First-principles data

[r²SCAN] Ca₄Al₃Sn in Pmm2, no. 25: Fermi-level density of states g(EF) in the presence of SOC = 0.52 per eV per atom
[r²SCAN] Ta₄SnGeC₂ in P-6m2, no. 187: Fermi-level density of states g(EF) in the presence of SOC = 0.28 per eV per atom
[r²SCAN] HfPdSi in P-62m: Fermi-level density of states g(EF) in the presence of SOC = 0.34 per eV per atom
[r2SCAN+rVV10] Sn₂Sb₂Te₅ in P-3m1, no. 164: Fermi-level density of states g(EF) in the presence of SOC = 0.003 per eV per atom
[r²SCAN] Y₃MgIr₈ in R3m, no. 160: Fermi-level density of states g(EF) in the presence of SOC = 0.81 per eV per atom, E_coh (SOC) = 6.16 eV atom⁻¹
[r²SCAN] NbNi₉Sn₂ in P4/mmm, no. 123: Fermi-level density of states g(EF) in the presence of SOC = 0.35 per eV per atom
[r²SCAN] In12Ga3Sn in Pmmm: Fermi-level density of states g(EF) in the presence of SOC = 0.44 per eV per atom
[r²SCAN] Pt₂AgB in Cmcm, no. 63: Fermi-level density of states g(EF) in the presence of SOC = 0.23 per eV per atom